Formula & Symmetry & Case & Functional & Remark & avg. Fermi velocity v$_{F}$ [10⁵ m/s] \\
\hline
GaSnBi$_{2}$ & Fm-3m, cubic & - & LDA (VWN) & doubtful & 9.161 \\
HfZrLiAg & P4mm, tetragonal & - & r2SCAN+SOC & doubtful & 4.389 \\
Al2ScSn & P4/mmm & - & DFT (PBEsol) & doubtful & 5.866 \\
AuB & P4/nmm & on the lattice of IrB & rSCAN & doubtful & 6.502 \\
Ni$_{2}$CuIn & P4/mmm, tetragonal & - & SCAN & doubtful & 4.028 \\